{"compound": "triclinic C26H28N6O4S2", "space_group": "P-1", "method": "r2SCAN + SOC", "valence-band spin splitting [meV]": 0.00, "valence-band spin-splitting coefficient α [eV Å]": 0.00, "spin splitting of the conduction band [meV]": 0.00, "conduction-band spin-splitting coefficient α [eV Å]": 0.00}
{"compound": "monoclinic ordered CaSe0.2S0.8", "space_group": "C2/m", "system": "vacancy on the Se sublattice", "method": "r2SCAN with HSE06 band edges", "remark": "further charges may be stable", "PL FWHM (300 K, electron capture, initial charge +2) [eV]": 0.41}
{"compound": "trigonal Zr3SiS8", "space_group": "P-3m1", "method": "rVV10", "formation energy from the elements [eV per atom]": -1.34}
{"compound": "rhombohedral cobalt metastannate (CoSnO3)", "space_group": "R3c", "method": "r2SCAN+U", "calculated E_g of the non-polar reference phase [eV]": 1.70}